DFT results

Calculations on cubic Sc3ZrO [Pm-3m, #221] with DFT-r2SCAN yield a unit-cell volume (Z = 1) of 92.92 Å³.